First-principles data

r2SCAN run on Ti2Ge2O7 (C2/m) (remark: doubtful: it relaxed to a cell whose proportions differ from the given one's by over 8%) finished: volume of the unit cell = 262.9 Å³, number of formula units Z = 2, volume per atom = 11.95 Å³
PET-OMat-S (machine-learned potential) run on AgAl (P-6m2) finished: volume of the unit cell = 33.65 Å³, number of atoms in the cell = 2
r2SCAN run on Pu2C3-type Gd₂C₃ finished: volume of the unit cell = 581.2 Å³, number of formula units Z = 8
r2SCAN+rVV10 run on Sn₁₆Sb(BF₄)₇F₂₈ (No. 8) finished: volume of the unit cell (Z = 2) = 2493 Å³, volume per atom = 15.58 Å³
PBE run on columbite-type SnO₂ finished: volume of the unit cell = 152.0 Å³, number of formula units Z = 4
rVV10 run on TaSn₃SSe₇ (No. 156) finished: volume of the unit cell = 307.4 Å³, number of formula units Z = 1
r2SCAN run on ScMgAgGa (No. 216) finished: volume of the unit cell = 295.5 Å³, number of formula units Z = 4
r2SCAN+rVV10 run on K2Se2 (P-62m) finished: volume of the unit cell = 406.0 Å³, number of atoms in the cell = 12